Simulation summary

With r2SCAN+rVV10, we obtain for Rb3Pa2S5Br2 in I4/mmm a NN Pa–S separation of 2.62 Å, a NN Pa–Br separation of 2.93 Å, a NN Rb–Br separation of 3.42 Å and a NN Rb–S separation of 3.47 Å.
With r2SCAN+rVV10, we obtain for C4H12N2S2Zn in C2/c, no. 15 a B_0 of 12 GPa.